Simulation summary

[r²SCAN + spin-orbit coupling] ordered Hg0.5Cd0.5Se (space group Cm), holes (remark: The undoped crystal's own electrons and holes change the coefficient by 10 μV/K or more up to 10¹⁹ per cm³ at 300 K, up to 10¹⁹ at 600 K and up to 10²⁰ at 900 K, and the second set's often at heavier doping and lower temperature too. Those values, of which some even have their sign reversed, hang on the gap, and on giving electrons and holes the same relaxation time. r2SCAN usually makes a gap too narrow. HSE06 gives these bands a gap of 0.54 eV): maximum S²σ/τ at 300 K = 8.2 ×10¹⁰ W/(m K² s), maximum S²σ/τ at 600 K = 26 ×10¹⁰ W/(m K² s), maximum S²σ/τ at 900 K = 47 ×10¹⁰ W/(m K² s)
[PET-OMat-S (machine-learned potential)] TiCoCuAl (space group Pmmm): V/N = 13 A^3/atom